Computed values

DFT-r2SCAN predicts that TaRbO$_3$ (Pm$\bar{3}$m) has a misfit strain for the best symmetry-preserving match to 4H-SiC(0001) of 6.5 %, an area of the smallest cell lattice-matched to 4H-SiC(0001) to within 2% of 164 Å², a misfit strain for the best simple symmetry-preserving match to 4H-SiC(0001) of 6.5 % and a misfit strain for the best simple match to 4H-SiC(0001) of 6.5 %.